Simulation summary

BaHg(SeO3)2 in R-3 by DFT (r2SCAN) → conventional cell volume (hexagonal axes, 30 atoms) 508.5 Å³
B2 CaCd by DFT (PBEsol) → conventional cell volume 53.55 Å³, number of formula units Z 1